Simulation summary

Sr2LaVO6 (Cmc21) by r²SCAN => unit cell volume (40 atoms) 656.0 Å³
trigonal CTi2 (#164) by HSE => unit cell volume (3 atoms) 39.28 Å³
tetragonal PdSc2Zn (#123) by PET-OMat-S (machine-learned potential) => cell volume V (Z = 1) 74.11 Å³
rhombohedral Hg5Se2Te3 (#166) by DFT-LDA => unit cell volume (hexagonal axes, 30 atoms) 743.7 Å³